Calculated properties

Calculations on monoclinic Ga7AlP3As5 (space group No. 6) with PET-MAD-S 1.6 (machine-learned potential) yield a cell volume of 349.4 Å³ and a number of formula units Z of 1.